DFT results

Task: estimate the r2SCAN+U result for KAlVF6 in Imma, #74.
Answer: F 2p orbital occupancy per atom 5.7 and barycentre of the filled part of the F 2p band referenced to the valence band edge E_v -6.66 eV

Task: estimate the r2SCAN result for BaIn2Ga2 in I4/mmm.
Answer: Ga 4s orbital occupancy per atom 1.1, centroid of the occupied Ga 4s PDOS (E_F = 0) -6.64 eV, Ga 4p orbital occupancy per atom 2.4 and centroid of the occupied Ga 4p PDOS (E_F = 0) -2.98 eV

Q: What does r2SCAN+U give for RbPuV2O8 in C2/m?
A: The Rb 4p orbital occupancy per atom is 6.0, the barycentre of the filled part of the Rb 4p band referenced to the valence band edge E_v is -8.32 eV, the Pu 6d orbital occupancy per atom is 1.5, the barycentre of the filled part of the Pu 6d band referenced to the valence band edge E_v is -3.33 eV, the Pu 5f orbital occupancy per atom is 4.6 and the barycentre of the filled part of the Pu 5f band referenced to the valence band edge E_v is -1.92 eV.

Task: estimate the r2SCAN+rVV10 result for Rb2Ni3Te4 in Fmmm.
Answer: Rb 4p orbital occupancy per atom 6.0, barycentre of the filled part of the Rb 4p band referenced to the valence band edge E_v -12.19 eV, Ni 3d orbital occupancy per atom 9.0, barycentre of the filled part of the Ni 3d band referenced to the valence band edge E_v -1.65 eV, Te 5s orbital occupancy per atom 1.8 and barycentre of the filled part of the Te 5s band referenced to the valence band edge E_v -11.71 eV

Task: estimate the r2SCAN result for Mn2Pt9Ag in P4/mmm, #123.
Answer: Mn 3d orbital occupancy per atom 5.5, centroid of the occupied Mn 3d PDOS (E_F = 0) -2.91 eV, Pt 5d orbital occupancy per atom 9.0, centroid of the occupied Pt 5d PDOS (E_F = 0) -3.34 eV, Ag 4d orbital occupancy per atom 9.8 and centroid of the occupied Ag 4d PDOS (E_F = 0) -4.52 eV

Task: estimate the r2SCAN result for Sc3PTe2 in C2/m, #12.
Answer: Sc 3d orbital occupancy per atom 1.9, centroid of the occupied Sc 3d PDOS (E_F = 0) -2.80 eV, P 3p orbital occupancy per atom 4.1, centroid of the occupied P 3p PDOS (E_F = 0) -3.62 eV, Te 5s orbital occupancy per atom 1.7 and centroid of the occupied Te 5s PDOS (E_F = 0) -12.42 eV

Q: What does r2SCAN give for La4O2Se3 in C2/m, #12?
A: The Se 4p orbital occupancy per atom is 4.5 and the centroid of the occupied Se 4p PDOS (E_F = 0) is -4.18 eV.

Q: What does r2SCAN give for CaSbF5 in C2/c, #15?
A: The Sb 5s orbital occupancy per atom is 1.7, the barycentre of the filled part of the Sb 5s band referenced to the valence band edge E_v is -4.84 eV, the Sb 5p orbital occupancy per atom is 1.1, the barycentre of the filled part of the Sb 5p band referenced to the valence band edge E_v is -3.77 eV, the F 2p orbital occupancy per atom is 5.7 and the barycentre of the filled part of the F 2p band referenced to the valence band edge E_v is -2.90 eV.

Task: estimate the r2SCAN+rVV10 result for Ba3Ag3InTe6 in Cmc21.
Answer: In 5p orbital occupancy per atom 1.8, Te 5s orbital occupancy per atom 1.8, barycentre of the filled part of the Te 5s band referenced to the valence band edge E_v -10.66 eV, Te 5p orbital occupancy per atom 5.0 and barycentre of the filled part of the Te 5p band referenced to the valence band edge E_v -2.04 eV

Task: estimate the r2SCAN result for Ni2Ga in P63/mmc, #194.
Answer: Ni 3d orbital occupancy per atom 8.9, centroid of the occupied Ni 3d PDOS (E_F = 0) -1.81 eV, Ga 4s orbital occupancy per atom 1.3, centroid of the occupied Ga 4s PDOS (E_F = 0) -7.40 eV, Ga 4p orbital occupancy per atom 2.5 and centroid of the occupied Ga 4p PDOS (E_F = 0) -4.03 eV

Task: estimate the r2SCAN result for Ni5P in C2/m, #12.
Answer: Ni 3d orbital occupancy per atom 8.9, centroid of the occupied Ni 3d PDOS (E_F = 0) -2.03 eV, P 3p orbital occupancy per atom 3.7 and centroid of the occupied P 3p PDOS (E_F = 0) -6.11 eV

Task: estimate the r2SCAN result for Pt2RhAl in Cmmm, #65.
Answer: Pt 5d orbital occupancy per atom 8.9, centroid of the occupied Pt 5d PDOS (E_F = 0) -4.02 eV, Rh 4d orbital occupancy per atom 8.3, centroid of the occupied Rh 4d PDOS (E_F = 0) -2.72 eV, Al 3p orbital occupancy per atom 2.2 and centroid of the occupied Al 3p PDOS (E_F = 0) -4.98 eV

Task: estimate the r2SCAN result for La3CoIn3Si2 in P-62m.
Answer: La 5d orbital occupancy per atom 2.3, centroid of the occupied La 5d PDOS (E_F = 0) -2.26 eV, La 4f orbital occupancy per atom 0.2, centroid of the occupied La 4f PDOS (E_F = 0) -1.60 eV, Co 3d orbital occupancy per atom 7.8 and centroid of the occupied Co 3d PDOS (E_F = 0) -1.77 eV

Q: What does r2SCAN+rVV10 give for La6Ge2TeSe3 in C2/m, #12?
A: The La 5d orbital occupancy per atom is 2.0, the La 4f orbital occupancy per atom is 0.2, the centroid of the occupied La 4f PDOS (E_F = 0) is -2.04 eV, the Ge 4s orbital occupancy per atom is 1.3, the centroid of the occupied Ge 4s PDOS (E_F = 0) is -7.59 eV and the Ge 4p orbital occupancy per atom is 3.0.

Q: What does r2SCAN give for Pt2AuIn in I4/mmm, #139?
A: The Pt 5d orbital occupancy per atom is 9.1, the centroid of the occupied Pt 5d PDOS (E_F = 0) is -2.99 eV, the Au 5d orbital occupancy per atom is 9.7, the centroid of the occupied Au 5d PDOS (E_F = 0) is -4.63 eV, the In 5s orbital occupancy per atom is 1.2 and the centroid of the occupied In 5s PDOS (E_F = 0) is -6.78 eV.

Q: What does r2SCAN+U give for BaLa3Mn4O12 in Pmm2, #25?
A: The Ba 5p orbital occupancy per atom is 5.9, the centroid of the occupied Ba 5p PDOS (E_F = 0) is -11.61 eV, the La 5d orbital occupancy per atom is 1.1, the centroid of the occupied La 5d PDOS (E_F = 0) is -4.17 eV, the La 4f orbital occupancy per atom is 0.2 and the centroid of the occupied La 4f PDOS (E_F = 0) is -3.27 eV.